According to Boltzmann equation in r2SCAN+rVV10, with Hg's mass set to 112.4, tetragonal HgGaAlSe4 (space group I-4, No. 82) (temperature: 300, mass of: Hg, mass: 112.4) has a relative coherence contribution to the lattice thermal conductivity at room temperature (BTE, r2SCAN, one element's mass changed) of 2.19 %, a four-phonon contribution to the total scattering rate of heat-carrying phonons at room temperature with one element's mass modified (BTE, r2SCAN) of 16.5 %, a phonon mean free path at 50% cumulative lattice thermal conductivity at room temperature (BTE, r2SCAN, one element's mass changed) of 70.3 nm, a κL along a at room temperature (BTE, r2SCAN, one element's mass modified) of 2.85 W m-1 K-1, a b-axis lattice thermal conductivity at room temperature (BTE, r2SCAN) with the atomic mass of one element changed of 2.85 W m-1 K-1 and a c-axis lattice thermal conductivity at room temperature from the Boltzmann transport equation in r2SCAN with the atomic mass of one element altered of 2.73 W m-1 K-1.
According to Boltzmann equation in r2SCAN+rVV10, with S's mass set to 127.6, Zn5Te4S (space group Imm2) (temperature: 300, mass of: S, mass: 127.6) has a relative coherence contribution to the lattice thermal conductivity at room temperature (BTE, r2SCAN, one element's mass changed) of 2.40 %, a four-phonon contribution to the total scattering rate of heat-carrying phonons at room temperature with one element's mass modified (BTE, r2SCAN) of 14.9 %, a phonon mean free path at 50% cumulative lattice thermal conductivity at room temperature (BTE, r2SCAN, one element's mass changed) of 154.9 nm, a κL along a at room temperature (BTE, r2SCAN, one element's mass modified) of 9.93 W m-1 K-1, a b-axis lattice thermal conductivity at room temperature (BTE, r2SCAN) with the atomic mass of one element changed of 9.40 W m-1 K-1 and a c-axis lattice thermal conductivity at room temperature from the Boltzmann transport equation in r2SCAN with the atomic mass of one element altered of 10.16 W m-1 K-1.